Simulation summary

| formula | theory | result |
|---|---|---|
| InGaP (In content 37.5%)/InAlP (In content 75%) heterojunction grown on GaAs(001) | HSE06 + SOC | conduction band lineup (In$_{0.75}$Al$_{0.25}$P measured from In$_{0.375}$Ga$_{0.625}$P) -0.020 eV; valence band lineup (In$_{0.375}$Ga$_{0.625}$P measured from In$_{0.75}$Al$_{0.25}$P) 0.071 eV; calculated energy gap of In$_{0.375}$Ga$_{0.625}$P 1.951 eV; calculated energy gap of In$_{0.75}$Al$_{0.25}$P 2.002 eV |
| InAsP (P content 68.75%)/InAsP (P content 81.25%) heterojunction grown on InP(001) | HSE06 + SOC | conduction band lineup (InAs$_{0.1875}$P$_{0.8125}$ measured from InAs$_{0.3125}$P$_{0.6875}$) 0.059 eV; valence band lineup (InAs$_{0.3125}$P$_{0.6875}$ measured from InAs$_{0.1875}$P$_{0.8125}$) 0.088 eV; calculated energy gap of InAs$_{0.3125}$P$_{0.6875}$ 1.020 eV; calculated energy gap of InAs$_{0.1875}$P$_{0.8125}$ 1.166 eV |